Simulation summary

C4H4BrCuO4PS (space group P21/c) / r2SCAN+rVV10 / effective hole mass along the crystallographic c axis: 1.9 mₑ / hole effective mass along b: 8.4 mₑ
Cu2AlF6 (space group Pnnm, No. 58) / r2SCAN / effective hole mass along the crystallographic c axis: 16 mₑ / hole eff. mass (a direction): 39 mₑ
Cs7O2Br3 (space group I4/mmm, No. 139) / r2SCAN+rVV10 / basal-plane hole effective mass: 0.84 mₑ
TiOI (space group Pmmn) / r2SCAN+U+rVV10 / hole eff. mass (a direction): 1.5 mₑ / hole effective mass along b: 4.7 mₑ / effective hole mass along the crystallographic c axis: 16 mₑ
ScMnAsO (space group P4/nmm, No. 129) / r2SCAN / basal-plane hole effective mass: 0.49 mₑ / effective hole mass along the crystallographic c axis: 26 mₑ
Cr2OSe (space group P21/m, No. 11) / r2SCAN / mh* (15° from a*): 1.3 mₑ / hole effective mass along b: 1.6 mₑ / hole effective mass at 15 degrees from the crystallographic c direction: 2.2 mₑ
nickel perchlorate (space group R-3, No. 148) / r2SCAN+rVV10 / basal-plane hole effective mass: 26 mₑ
CaLa2BiO6 (space group R3, No. 146) / r2SCAN / basal-plane hole effective mass: 9.2 mₑ
Na3PO4·3H2O (space group R3, No. 146) / r2SCAN / basal-plane hole effective mass: 22 mₑ / effective hole mass along the crystallographic c axis: 33 mₑ
RbKSnBr4 (space group I4mm, No. 107) / r2SCAN+rVV10 / basal-plane hole effective mass: 0.10 mₑ
RbCoO2 (space group I-42d, No. 122) / r2SCAN+U / basal-plane hole effective mass: 6.4 mₑ / effective hole mass along the crystallographic c axis: 9.1 mₑ
C28H34CdN6O10 (space group P-1, No. 2) / r2SCAN+rVV10 / mh* at 5° from [101]: 7.6 mₑ / hole effective mass mh* at 13° from the b* axis: 21 mₑ
novgorodovaite (Ca2(C2O4)Cl2·2H2O) / r2SCAN / hole effective mass along b: 2.5 mₑ / mh* (8° from a*): 13 mₑ / hole effective mass at 8 degrees from the crystallographic c direction: 18 mₑ
Ag2CdSiTe2Se2 (space group C2, No. 5) / r2SCAN+rVV10 / hole effective mass along b: 0.62 mₑ / hole effective mass at 3 degrees from the crystallographic c direction: 0.72 mₑ / mh* (3° from a*): 2.2 mₑ
Ag5Fe2F12 (space group C2/m, No. 12) / r2SCAN+U / hole effective mass along b: 3.9 mₑ / hole eff. mass (a direction): 5.4 mₑ
AgTiF6 (space group C2/m, No. 12) / r2SCAN+rVV10 / mh* at 27° from [101]: 6.3 mₑ / hole effective mass along b: 11 mₑ / mh* at 4° from [10−1]: 18 mₑ
CH3NdO7S (space group P41, No. 76) / r2SCAN+rVV10 / basal-plane hole effective mass: 6.0 mₑ / effective hole mass along the crystallographic c axis: 2.5 mₑ
SrCe2Se2F4 (space group I4/mmm) / r2SCAN / basal-plane hole effective mass: 4.0 mₑ
Na2SrZrCl8 (space group P2/m, No. 10) / r2SCAN+rVV10 / mh* at 5° from [101]: 0.83 mₑ / mh* at 2° from [10−1]: 18 mₑ
LiCa2NS (space group P4/mmm, No. 123) / r2SCAN / basal-plane hole effective mass: 0.62 mₑ
Ni(OH)F (space group R3m, No. 160) / r2SCAN+U+rVV10 / basal-plane hole effective mass: 2.0 mₑ
DyErCl6 (space group C2, No. 5) / r2SCAN+rVV10 / hole effective mass at 2° from the c* axis: 0.89 mₑ / hole effective mass mh* at 2° from [100]: 4.6 mₑ / hole effective mass along b: 5.4 mₑ
CaYInBr6 (space group P-31c, No. 163) / r2SCAN+rVV10 / basal-plane hole effective mass: 0.84 mₑ / effective hole mass along the crystallographic c axis: 0.73 mₑ
NaYCl4 (space group P2/c, No. 13) / r2SCAN+rVV10 / hole effective mass mh* at 21° from [100]: 2.2 mₑ / hole effective mass at 21° from the c* axis: 11 mₑ / hole effective mass along b: 22 mₑ